First-principles data

Ga2In3Sr3 [Cmcm] was studied in r²SCAN, where its absorption cross section per unit volume of a small sphere in water from 400 to 700 nm equals 13 μm²/μm³ and its absorption cross section per unit volume of a small sphere in water from 700 to 1350 nm equals 4.1 μm²/μm³. Within r2SCAN+U, PdCoAgO4 [Imma] is found to have a density of states effective mass for electrons of 0.85 mₑ, an effective density of states in the conduction band at 300 K of 2e+19 per cm³, an energy separation to the next conduction band of 0.36 eV, a valence-band hole effective mass of 5.7 mₑ, a hole density-of-states effective mass of 14 mₑ and an effective density of states in the valence band at 300 K of 1.3e+21 per cm³. Within r²SCAN, 6H-SiC(0001) with a NiSb overlayer is found to have a γ_int of 1.53 J/m². Ga2Cu3P4 [Cmcm] was studied in r2SCAN+rVV10, where its mean atomic volume equals 16.8 Å³ per atom. Within r2SCAN with HSE06 band edges, S_i in Cd2MgS3 [Imm2] is found to have an ε(+/0) − Ev of 0.66 eV and an Ec − ε(+/0) of 2.12 eV. Within r²SCAN, La6CS5 [C2/m] is found to have an elastic constant C44 of 64.1 GPa, an elastic constant C55 of 65.1 GPa, an elastic constant C66 of 48.9 GPa, an elastic constant C15 of -23.4 GPa, an elastic constant C25 of 23.8 GPa and an elastic constant C35 of 0.3 GPa. Al2Au5Ag2 [C2/m] was studied in r²SCAN, where its ε2^inter(3 eV) equals 6.9 and its ε2^inter(5 eV) equals 4.3. Within r²SCAN, TlYS2 [R-3m] is found to have a wavenumber of the lowest-lying optical phonon at the Brillouin zone centre (negative if imaginary) of 46.65 cm-1, a one-third of the trace of the high-frequency dielectric tensor of 6.502, a long-wavelength refractive index n∞ averaged over polarisation directions of 2.550 and an optical birefringence (extraordinary minus ordinary) of 0.119. PdRbSe [C2/m] was studied in r2SCAN+rVV10, where its Rb 4p electron count per atom (filled states) equals 6.0, its centroid of the occupied Rb 4p PDOS (EF = 0) equals -11.74 eV, its Pd 4d electron count per atom (filled states) equals 9.3, its centroid of the occupied Pd 4d PDOS (EF = 0) equals -2.61 eV, its Se 4p electron count per atom (filled states) equals 4.8 and its centroid of the occupied Se 4p PDOS (EF = 0) equals -3.13 eV. Within SevenNet-0+D3(BJ) (machine-learned potential), Sr4SbTe2Cl [I4/mmm] (remark: without LO-TO splitting) is found to have a highest phonon wavenumber at q = 0 (without LO–TO splitting) of 134 cm-1. Within r2SCAN+U, FeGaRuO6 [P-31c] (at 300 K) (remark: metallic, and in good metals electrons carry most of the heat; the lattice part leaves out scattering by electrons, so may be too high) is found to have a κ_lat (a axis) of 5.5 W/m·K, a lattice thermal conductivity along the b axis of 5.5 W/m·K and a lattice thermal conductivity along the c axis of 4.6 W/m·K. Interstitial Cu in chalcopyrite CuAlS2 [I-42d] was studied in r2SCAN with HSE06 band edges (remark: further charges may be stable), where its ε(+/-) − Ev equals 2.46 eV and its Ec − ε(+/-) equals 0.69 eV.